Calculations on p-type carriers in K2PdSe2 in Immm, no. 71 with HSE06+SOC yield a Seebeck coefficient α for a doping density of 1e+18/cm³ at room temperature of 584 μV K⁻¹, a Seebeck coefficient α for a doping density of 1e+19/cm³ at room temperature of 387 μV K⁻¹, a Seebeck coefficient α for a doping density of 1e+20/cm³ at room temperature of 200 μV K⁻¹ and a Seebeck coefficient α for a doping density of 1e+21/cm³ at room temperature of 47 μV K⁻¹. Calculations on HfRh2Sc in P4/mmm, no. 123 with r2SCAN yield a mean Bader charge on scandium atoms of 1.59 e, a mean Bader charge on hafnium atoms of 1.60 e and a mean Bader charge on rhodium atoms of -1.60 e. Calculations on Ba3Sb3Y in C2/c, no. 15 with r2SCAN+rVV10 (remark: without LO-TO splitting) yield a highest Γ-point phonon frequency of 162 cm-1. Calculations on electrons in BaAu2SnSe3S in P1 with HSE06+SOC yield a Seebeck coefficient α for a doping density of 1e+18/cm³ at room temperature of -386 μV K⁻¹, a Seebeck coefficient α for a doping density of 1e+19/cm³ at room temperature of -203 μV K⁻¹, a Seebeck coefficient α for a doping density of 1e+20/cm³ at room temperature of -89 μV K⁻¹ and a Seebeck coefficient α for a doping density of 1e+21/cm³ at room temperature of -53 μV K⁻¹. With r2SCAN, we obtain for the O-O pair (O_{F}–O_{F}) in fluorite CaF2 a metastable E(0/-1) - E_VBM of 4.07 eV and a metastable E(-1/-2) - E_VBM of 4.22 eV. With r2SCAN, we obtain for Fe2Pt5Rh2 in Fmmm, no. 69 a 3d-projected local density of states at the Fermi level per eV per iron atom of 0.39, a 4d-projected local density of states at the Fermi level per eV per rhodium atom of 1.06 and a 5d-projected local density of states at the Fermi level per eV per platinum atom of 0.51. Calculations on MgScSn2 in I4/mmm, no. 139 with r2SCAN yield a wavelength at the reflectance minimum of 740 nm and a reflectance at the local minimum of the reflection spectrum of 58 %. With r2SCAN+rVV10, we obtain for C5H12Br3Cu2N in P-1, no. 2 an E_form of -0.3 eV/atom. With r2SCAN+U, we obtain for CaBiFe2O6 in R3 a density of states at the Fermi level with spin-orbit coupling of 0.06 per eV per atom. With r2SCAN+rVV10, we obtain for Sb2Te3 in P-3m1, no. 164 an energy per unit area required to peel a layer from the bulk of 18.9 meV/Å², a layer exfoliation energy (ΔE_exf) of 60 meV/atom and an exfoliation energy relative to a lower-energy bulk stacking of 20.5 meV/Å². With r2SCAN, we obtain for CoRh3Zr4 in Pm, no. 6 a magnetic moment of 0.0 μB per atom. Calculations on CuNbRh in I4mm, no. 107 with r2SCAN yield an E_form of -0.2 eV/atom.